Simulation summary

Formula  Space group  Case  Functional  Remark  Result
amorphous Ge0.25As0.14Te0.33Se0.28  -  -  r2SCAN+rVV10  a learned potential made the glass  phonon heat capacity C_v(500 K) in the harmonic approximation 0.264 J g⁻¹ K⁻¹; phonon heat capacity C_v(600 K) in the harmonic approximation 0.265 J g⁻¹ K⁻¹
D03-ordered triiron aluminide  -  substitutional Au impurity at the Al site, 1 in 8  DFT-r2SCAN  -  D(E) averaged from about 0.4 eV below to about 0.4 eV above E_F 0.775 states/eV per atom; spin polarization P close to the Fermi level -57.68 %; total spin magnetic moment of the cell 61.39 μB; maximum site-projected spin moment 2.759 μB
chalcopyrite silver gallium sulfide  -  Ga-on-Ag antisite defect, in the growth that favours it most  r2SCAN with HSE06 band edges  further charges may be stable  formation energy in the +2 charge state with the Fermi level at the valence band maximum -1.25 eV; formation energy in the +1 charge state with the Fermi level at the valence band maximum 0.19 eV; formation energy in the 0 charge state with the Fermi level at the valence band maximum 1.60 eV
Sc5Ni4Ir  P4/mmm  -  DFT-r2SCAN  -  number of electrons in occupied 3d states per Sc atom 1.9; band center ε_3d − E_F of occupied Sc states -2.36 eV; number of electrons in occupied 3d states per Ni atom 8.9; band center ε_3d − E_F of occupied Ni states -2.10 eV; number of electrons in occupied 5d states per Ir atom 8.1; band center ε_5d − E_F of occupied Ir states -3.14 eV
BaAl2Po4  No. 97  -  DFT-HSE06  -  atomic volume 38 A^3/atom
RbSc(CO3)2  No. 15  -  DFT-r2SCAN  -  electron effective mass 1.40 m_e
Ba2SrLa3Ca6  I4mm  -  DFT-PBEsol  without LO-TO splitting  maximum zone-center phonon frequency (no LO-TO splitting) 153 cm⁻¹
YNi4CuSn2  No. 166  -  DFT-r2SCAN  -  nearest-neighbour bond length d(Ni–Cu) 2.37 angstrom; nearest-neighbour bond length d(Ni–Sn) 2.49 angstrom; nearest-neighbour bond length d(Y–Ni) 2.97 angstrom